We ran r2SCAN+rVV10 on CuS2O5 in C2/c and found that its unit-cell volume is 430.4 Å³ and its number of atoms in the cell is 32.
We ran r2SCAN+D3(BJ) on trigonal Ga<sub>3</sub>AlSe<sub>3</sub>S in P3m1 and found that its unit-cell volume (16 atoms) is 380.4 Å³.